First-principles data

* Mo₇SiS₁₆ [Cm], temperature: 300: self-consistent phonons (a learned potential corrected by r²SCAN+D4, on DFT's structure as the potential relaxed it when warm) static frequency of the lowest Γ-point optical phonon at 300 K from SCPH with an r2SCAN-corrected potential 99 1/cm, σ^A (300 K, SCPH, r²SCAN-corrected MLIP, incl. zero-point motion) 0.16, SCPH volume V at T = 300 K with an interatomic potential corrected to the r2SCAN level 18.29 Å³/atom, SCPH lattice vibrational free energy at 300 K (r2SCAN-corrected machine-learned force field) 22.6 meV atom⁻¹